Q: What does SevenNet-0 (machine-learned potential) give for Ag4Cu (I4/m, #87)?
A: The unit-cell volume is 168.8 Å³ and the number of atoms in the cell is 10.

Q: What does DFT (PBEsol) give for Au3AgBi2In2 (Pmmm, #47)?
A: The unit-cell volume is 173.1 Å³ and the number of formula units Z is 1.

Q: What does PET-OMat-S (machine-learned potential) give for Pd6CuAu2Zn3 (Cmmm)?
A: The unit-cell volume is 362.2 Å³, the number of atoms in the cell is 24 and the volume per atom is 15.09 Å³.

Task: estimate the rev-vdW-DF2 result for tin ditelluride (P-3m1, #164).
Answer: unit-cell volume (Z = 1) 97.95 Å³ and volume per atom 32.65 Å³